{"compound": "Na2CuAs", "space_group": "Cmcm", "system": "300 K", "method": "r2SCAN", "percentage ratio of third-order to harmonic forces under classical thermal sampling": 25, "Γ_4ph as a percentage of Γ_total for heat-carrying phonons": 10, "wave-like tunneling share of κ_L in percent": 7}
{"compound": "Ce3ZnAlS7", "space_group": "P63", "system": "at 300 K", "method": "r2SCAN", "percentage ratio of third-order to harmonic forces under classical thermal sampling": 18, "Γ_4ph as a percentage of Γ_total for heat-carrying phonons": 7, "wave-like tunneling share of κ_L in percent": 12}
{"compound": "cubic MgO2", "system": "300 K", "method": "r2SCAN", "percentage ratio of third-order to harmonic forces under classical thermal sampling": 19, "Γ_4ph as a percentage of Γ_total for heat-carrying phonons": 7, "wave-like tunneling share of κ_L in percent": 2}
{"compound": "CaCuMg14O16", "space_group": "Pmmm", "system": "300 K", "method": "r2SCAN", "percentage ratio of third-order to harmonic forces under classical thermal sampling": 12, "Γ_4ph as a percentage of Γ_total for heat-carrying phonons": 5}
{"compound": "Cu2ZnSnTe3Se", "space_group": "Cm", "system": "300 K", "method": "r²SCAN+rVV10", "percentage ratio of third-order to harmonic forces under classical thermal sampling": 22, "Γ_4ph as a percentage of Γ_total for heat-carrying phonons": 15, "wave-like tunneling share of κ_L in percent": 1}
{"compound": "Pr3UO6Cl3", "space_group": "P6_3/m", "system": "600 K", "method": "r2SCAN", "percentage ratio of third-order to harmonic forces under classical thermal sampling": 19, "Γ_4ph as a percentage of Γ_total for heat-carrying phonons": 12, "wave-like tunneling share of κ_L in percent": 42}
{"compound": "KPtIO6", "space_group": "P312", "system": "600 K", "method": "r2SCAN", "percentage ratio of third-order to harmonic forces under classical thermal sampling": 18, "Γ_4ph as a percentage of Γ_total for heat-carrying phonons": 17, "wave-like tunneling share of κ_L in percent": 5}
{"compound": "GaS2", "space_group": "P-1", "system": "300 K", "method": "r²SCAN+rVV10", "percentage ratio of third-order to harmonic forces under classical thermal sampling": 18, "Γ_4ph as a percentage of Γ_total for heat-carrying phonons": 15, "wave-like tunneling share of κ_L in percent": 1}
{"compound": "NiAlCrO4", "space_group": "P4_1", "system": "300 K", "method": "r²SCAN+U", "percentage ratio of third-order to harmonic forces under classical thermal sampling": 14, "Γ_4ph as a percentage of Γ_total for heat-carrying phonons": 3, "wave-like tunneling share of κ_L in percent": 6}
{"compound": "Sr3P2", "space_group": "I-42d", "system": "300 K", "method": "r²SCAN+rVV10", "percentage ratio of third-order to harmonic forces under classical thermal sampling": 17, "Γ_4ph as a percentage of Γ_total for heat-carrying phonons": 6, "wave-like tunneling share of κ_L in percent": 22}
{"compound": "Sr2Fe3O3S2", "space_group": "Pbam", "system": "300 K", "method": "r2SCAN", "percentage ratio of third-order to harmonic forces under classical thermal sampling": 20, "Γ_4ph as a percentage of Γ_total for heat-carrying phonons": 23, "wave-like tunneling share of κ_L in percent": 27}
{"compound": "Sr2FeAlO6", "space_group": "P4/mmm", "system": "300 K", "method": "r²SCAN+U", "percentage ratio of third-order to harmonic forces under classical thermal sampling": 16, "Γ_4ph as a percentage of Γ_total for heat-carrying phonons": 7, "wave-like tunneling share of κ_L in percent": 8}
{"compound": "NbS2Br2", "space_group": "C2/m", "system": "at 600 K", "method": "r²SCAN+rVV10", "percentage ratio of third-order to harmonic forces under classical thermal sampling": 21, "Γ_4ph as a percentage of Γ_total for heat-carrying phonons": 11, "wave-like tunneling share of κ_L in percent": 7}
{"compound": "Mn3Nb6O11", "space_group": "P-3m1", "system": "300 K", "method": "r²SCAN+U", "percentage ratio of third-order to harmonic forces under classical thermal sampling": 14, "Γ_4ph as a percentage of Γ_total for heat-carrying phonons": 3, "wave-like tunneling share of κ_L in percent": 2}
{"compound": "MnSnTeO6", "space_group": "P-31c", "system": "at 300 K", "method": "r²SCAN+U", "percentage ratio of third-order to harmonic forces under classical thermal sampling": 13, "Γ_4ph as a percentage of Γ_total for heat-carrying phonons": 6, "wave-like tunneling share of κ_L in percent": 3}
{"compound": "CaIn2P2", "space_group": "P6_3/mmc", "system": "300 K", "method": "r2SCAN", "percentage ratio of third-order to harmonic forces under classical thermal sampling": 19, "Γ_4ph as a percentage of Γ_total for heat-carrying phonons": 5, "wave-like tunneling share of κ_L in percent": 2}
{"compound": "NiSi3P4", "space_group": "I-42m", "system": "300 K", "method": "r2SCAN", "percentage ratio of third-order to harmonic forces under classical thermal sampling": 15, "Γ_4ph as a percentage of Γ_total for heat-carrying phonons": 4, "wave-like tunneling share of κ_L in percent": 0.00}
{"compound": "BaSr2S3", "space_group": "Immm", "system": "300 K", "method": "r²SCAN+rVV10", "percentage ratio of third-order to harmonic forces under classical thermal sampling": 18, "Γ_4ph as a percentage of Γ_total for heat-carrying phonons": 7, "wave-like tunneling share of κ_L in percent": 2}
{"compound": "Ba2Zn2Sb2O", "space_group": "P63/mmc", "system": "at 300 K", "method": "r²SCAN+rVV10", "percentage ratio of third-order to harmonic forces under classical thermal sampling": 21, "Γ_4ph as a percentage of Γ_total for heat-carrying phonons": 7, "wave-like tunneling share of κ_L in percent": 5}
{"compound": "WAl5", "space_group": "P6_322", "system": "300 K", "method": "r2SCAN", "percentage ratio of third-order to harmonic forces under classical thermal sampling": 13, "Γ_4ph as a percentage of Γ_total for heat-carrying phonons": 3, "wave-like tunneling share of κ_L in percent": 3}
{"compound": "CuAu-I-type MnPd", "system": "300 K", "method": "r2SCAN", "percentage ratio of third-order to harmonic forces under classical thermal sampling": 16, "Γ_4ph as a percentage of Γ_total for heat-carrying phonons": 12, "wave-like tunneling share of κ_L in percent": 0.00}
{"compound": "KBaB5O9", "space_group": "P2_1/c", "system": "300 K", "method": "r2SCAN", "percentage ratio of third-order to harmonic forces under classical thermal sampling": 13, "Γ_4ph as a percentage of Γ_total for heat-carrying phonons": 21, "wave-like tunneling share of κ_L in percent": 22}
{"compound": "MnAl2Te4", "space_group": "I-42m", "system": "300 K", "method": "r²SCAN+rVV10", "percentage ratio of third-order to harmonic forces under classical thermal sampling": 19, "Γ_4ph as a percentage of Γ_total for heat-carrying phonons": 11, "wave-like tunneling share of κ_L in percent": 1}
{"compound": "GeSiSe3", "space_group": "P-31m", "system": "300 K", "method": "r²SCAN+rVV10", "percentage ratio of third-order to harmonic forces under classical thermal sampling": 18, "Γ_4ph as a percentage of Γ_total for heat-carrying phonons": 8, "wave-like tunneling share of κ_L in percent": 6}
{"compound": "monoclinic Ta6S", "system": "300 K", "method": "r2SCAN", "percentage ratio of third-order to harmonic forces under classical thermal sampling": 12, "Γ_4ph as a percentage of Γ_total for heat-carrying phonons": 3, "wave-like tunneling share of κ_L in percent": 2}
{"compound": "2H-LiNbS2", "system": "300 K", "method": "r2SCAN", "percentage ratio of third-order to harmonic forces under classical thermal sampling": 14, "Γ_4ph as a percentage of Γ_total for heat-carrying phonons": 8, "wave-like tunneling share of κ_L in percent": 1}
{"compound": "NdAlGe2O7", "space_group": "P21/c", "system": "at 600 K", "method": "r2SCAN", "percentage ratio of third-order to harmonic forces under classical thermal sampling": 20, "Γ_4ph as a percentage of Γ_total for heat-carrying phonons": 10, "wave-like tunneling share of κ_L in percent": 21}
{"compound": "SrNiOS", "space_group": "P4/nmm", "system": "300 K", "method": "r2SCAN", "percentage ratio of third-order to harmonic forces under classical thermal sampling": 20, "Γ_4ph as a percentage of Γ_total for heat-carrying phonons": 14, "wave-like tunneling share of κ_L in percent": 5}
{"compound": "Cs3AlTe3", "space_group": "P2_1/c", "system": "300 K", "method": "r²SCAN+rVV10", "percentage ratio of third-order to harmonic forces under classical thermal sampling": 26, "Γ_4ph as a percentage of Γ_total for heat-carrying phonons": 20, "wave-like tunneling share of κ_L in percent": 47}
{"compound": "La4Ti3O12", "space_group": "R-3", "system": "300 K", "method": "r2SCAN", "percentage ratio of third-order to harmonic forces under classical thermal sampling": 13, "Γ_4ph as a percentage of Γ_total for heat-carrying phonons": 12, "wave-like tunneling share of κ_L in percent": 23}
{"compound": "NiV2O6", "space_group": "C2/c", "system": "300 K", "method": "r²SCAN+U", "percentage ratio of third-order to harmonic forces under classical thermal sampling": 16, "Γ_4ph as a percentage of Γ_total for heat-carrying phonons": 25, "wave-like tunneling share of κ_L in percent": 15}
{"compound": "Cr4GeSe8", "space_group": "F-43m", "system": "300 K", "method": "r2SCAN", "percentage ratio of third-order to harmonic forces under classical thermal sampling": 18, "Γ_4ph as a percentage of Γ_total for heat-carrying phonons": 4, "wave-like tunneling share of κ_L in percent": 2}